Calculated properties

Q: What does r2SCAN give for monoclinic Al₄GaInN₄P₂ in Cm?
A: The mean separation ⟨d⟩ between indium and its 4 closest neighbors is 2.167 Å and the mean separation ⟨d⟩ between gallium and its 4 closest neighbors is 2.001 Å.